Calculated properties

Task: estimate the PBEsol result for tetragonal InCu₂W (space group P4/mmm, tetragonal).
Answer: unit cell volume 58.52 Å³ and number of atoms in the cell 4

Task: estimate the r2SCAN result for tetragonal CuPt₂Ti (space group I4/mmm, tetragonal).
Answer: unit cell volume (8 atoms) 113.8 Å³ and volume per atom 14.23 Å³

Q: What does BLYP give for GaAs?
A: The cell volume is 202.8 Å³ and the number of atoms in the cell is 8.

Task: estimate the vdW-DF2 result for calcite-type VBO3 (space group R-3c).
Answer: unit cell volume (hexagonal axes, Z = 6) 285.6 Å³ and volume per atom 9.520 Å³

Q: What does r2SCAN give for rhombohedral TiSrF₆ (space group R-3m, rhombohedral)?
A: The volume of the unit cell (hexagonal axes, Z = 3) is 309.9 Å³.

Q: What does r2SCAN+rVV10 give for tetragonal Ti₂GeAs₃ (space group P-4m2, tetragonal)?
A: The unit cell volume (Z = 1) is 99.34 Å³.

Task: estimate the PET-OMat-S (machine-learned potential) result for hexagonal KRbCs₄P₂ (space group P-62m, hexagonal).
Answer: unit-cell volume 1076 Å³ and number of formula units Z 3

Q: What does rVV10 give for rhombohedral Sc₃BiS₂Te₄ (space group R3m, rhombohedral)?
A: The volume of the conventional unit cell (hexagonal axes) is 867.8 Å³ and the number of atoms in the cell is 30.

Q: What does r2SCAN give for tetragonal PtNiRh₈Hf₆ (space group I4/mmm, tetragonal)?
A: The conventional cell volume (Z = 2) is 514.0 Å³.

Task: estimate the PBE+D3(BJ) result for trigonal Ga₂Ag₂SSe₃ (space group P3m1, trigonal).
Answer: unit cell volume 197.6 Å³, number of formula units Z 1 and volume per atom 24.70 Å³

Task: estimate the PET-OMAD-S (machine-learned potential) result for LiAgAl2Sn2Se8 (space group Imm2).
Answer: volume of the conventional unit cell 648.4 Å³ and number of atoms in the cell 28

Task: estimate the PBEsol result for cubic OsNbSb (space group F-43m, cubic).
Answer: cell volume 234.5 Å³ and number of atoms in the cell 12

Q: What does HSE06 give for orthorhombic Hf₂YbBaO₆ (space group Pmc2₁, orthorhombic)?
A: The unit cell volume (20 atoms) is 276.8 Å³ and the volume per atom is 13.84 Å³.

Q: What does r2SCAN give for orthorhombic KTeF₇ (space group Fmm2, orthorhombic)?
A: The unit cell volume is 713.2 Å³, the number of formula units Z is 4 and the volume per atom is 19.81 Å³.

Q: What does r2SCAN give for hexagonal Nb₄MgC₂ (space group P6₃/mmc, hexagonal)?
A: The unit-cell volume (14 atoms) is 212.8 Å³.

Q: What does WC give for alpha′-InAg₃?
A: The cell volume (Z = 1) is 71.42 Å³.